Computed values

| compound | space group | theory | result |
|---|---|---|---|
| Sr$_{2}$ScNbO$_{6}$ | No. 139 | DFT (PBEsol) | volume of the conventional unit cell (40 atoms) 524.6 Å³; volume per atom 13.11 Å³ |
| In$_{4}$AlP$_{5}$ | No. 160 | GFN1-xTB (tight binding) | unit-cell volume (hexagonal axes) 762.8 Å³; number of atoms in the cell 30 |